First-principles data

ZnSiSbAs (I212121) by DFT-PBEsol → direction-averaged hole mass mh (harmonic mean) 0.093 m_0
SrIrGeSi2 (No. 107) by DFT-r2SCAN → bare intraband plasma frequency ħω_p 4.12 eV, smallest principal value of unscreened ħω_p 3.90 eV, lowest plasmon frequency 16.16 eV, −ε1/ε2 at 633 nm 0.63, solar absorptance at zero transmittance 40 %, light transmittance τv of a 10 nm layer 35 %
Nb2CuSi2 (No. 71) by DFT-r2SCAN → elastic shear modulus 111 GPa, Young's modulus 281 GPa, Poisson's ratio σ 0.26, theoretical density 7.00 g/cm³, hydrostatic bulk modulus 197 GPa, Ranganathan–Ostoja-Starzewski anisotropy index 0.21
Fe7Co (101) surface (No. 123), top layer a half-occupied layer of Fe, then 2 Fe and FeCo by DFT-r2SCAN → workfunction 3.88 eV
C6H6O2S (No. 14) by r²SCAN+rVV10 → calculated minimum direct band gap 2.35 eV
V11Pt (No. 71) by DFT-r2SCAN → elastic stiffness constant C44 43.1 GPa, elastic stiffness constant C55 85.3 GPa, elastic stiffness constant C66 50.1 GPa
La4Pd2Sn5 (No. 12) by DFT-r2SCAN → ωp 2.78 eV, vF,rms 4.05 ×10⁵ m/s, figure of merit ρ0λ 27.5 ×10⁻¹⁶ Ω m², minimum plasma frequency 1.72 eV, plasma frequency along the direction where it is highest 3.54 eV, ρ × λ (best axis) 17.1 ×10⁻¹⁶ Ω m²
La2MgSiN4 (No. 152) by r²SCAN+rVV10 → calculated energy gap 2.85 eV
NiMn2O6 (No. 162) by r²SCAN+U → average phonon frequency of the Ni atoms 215 1/cm, average phonon frequency of the Mn atoms 290 1/cm, average phonon frequency of the O atoms 449 1/cm
Sn2Te (P63/mmc) by DFT-HSE06 (remark: doubtful) → near-Fermi-level density of states (DOS, window half-width ≈ 0.2 eV) 0.504 states/eV per atom
SrCaTeSe (R3m), Fe on Ca's site, in the growth that favours it most by r²SCAN+rVV10 with HSE06 band edges → formation energy at the VBM for charge state +2 1.10 eV, formation energy at the VBM for charge state +1 0.77 eV, formation energy at the VBM for charge state 0 1.26 eV, formation energy at the VBM for charge state -1 3.00 eV, formation energy at the VBM for charge state -2 5.97 eV
Nb2MoTe6 (No. 12) by vdW-DF2 → E_form -0.27 eV/atom